DFT results

[SCAN] LiScPtSi [F-43m, #216], -1% isotropic strain within the (001) plane: theoretical band gap = 1.32 eV